Simulation summary

Formula & Symmetry & System & Method & Result \\
\hline
cubic magnesium indium vanadium fluoride (MgIn2VF6) & Fm-3m & - & r2SCAN+U & gap slope with pressure -12.8 meV/GPa; calculated gap slope with log volume 1.01 eV; calculated least direct gap slope with log volume 1.01 eV; log moment slope with log volume 0.01; hydrostatic bulk modulus 79.0 GPa \\
behierite (TaBO4) & - & hole carriers & r2SCAN + SOC & highest power factor over relaxation time (300 K) 9.7 ×10¹⁰ W/(m K² s); highest power factor over relaxation time (600 K) 24 ×10¹⁰ W/(m K² s); highest power factor over relaxation time (900 K) 41 ×10¹⁰ W/(m K² s) \\